r²SCAN gives orthorhombic AgCsTe [Pnma, #62] a unit cell volume of 555.0 Å³ and a number of formula units Z of 4. r²SCAN predicts that orthorhombic NaTaO3 [Pnma] has a cell volume V (20 atoms) of 234.0 Å³. HSE predicts that monoclinic Ge$_{4}$Pd$_{3}$Pt [Pm, #6] has a unit cell volume of 128.7 Å³, a number of atoms in the cell of 8 and a volume per atom of 16.09 Å³. MACE-MPA-0 (machine-learned potential) predicts that Li3Ba2TaN4 [C2/c] has a volume of the conventional unit cell of 627.5 Å³, a number of atoms in the cell of 40 and a volume per atom of 15.69 Å³. rev-vdW-DF2 gives tetragonal ClLi [I4/mmm, #139] a cell volume V of 161.1 Å³ and a number of atoms in the cell of 8. r²SCAN gives rhombohedral Cu$_{2}$LaNi [R3m, #160] a cell volume V (hexagonal axes, 12 atoms) of 215.2 Å³. GGA-PBE predicts that LaYSc2O6 [P4/mmm] has a unit cell volume of 132.0 Å³, a number of formula units Z of 1 and a volume per atom of 13.20 Å³. PET-OMat-S (machine-learned potential) gives tetragonal AsGa [I4mm, #107] a unit cell volume of 84.24 Å³ and a number of formula units Z of 2.